First-principles data

[PBEsol+DMFT at 600 K with a fixed double counting, paramagnetic] Y2Ni2Ga7Ge in Amm2, #38, double counting: fixed, bands: pbesol, kelvin: 600: energy gap from paramagnetic DMFT = 0.0 eV, DMFT mass renormalization = 1.05, DMFT Sommerfeld coefficient C_el/T per formula unit = 8.3 mJ/(mol K²), largest long-time local moment (z component, paramagnetic DMFT) = 0.02 μB, largest instantaneous local magnetic moment along one axis from DMFT = 0.99 μB
[r2SCAN] Mg6NbO8 in Cmmm, #65: D_calc = 3.95 g cm⁻³, decomposition energy ΔE_d (compound minus competing phases) = 54 meV per atom, crystal binding energy relative to isolated atoms = 5.53 eV atom⁻¹